- tetragonal Ir2Be2Zn (P4/mbm, no. 127): r2SCAN meta-GGA net magnetic moment 0.00 μB per formula unit
- hexagonal Ti2GaO (P63/mmc, no. 194): r2SCAN meta-GGA (remark: the magnetic order is undecided) net magnetic moment 0.00 μB per formula unit
- Ca2VO4 (Pbam): r2SCAN+U (remark: the magnetic order is undecided) net magnetic moment 1.00 μB per formula unit
- LiPaRh2 (Fm-3m): r2SCAN meta-GGA net magnetic moment 0.00 μB per formula unit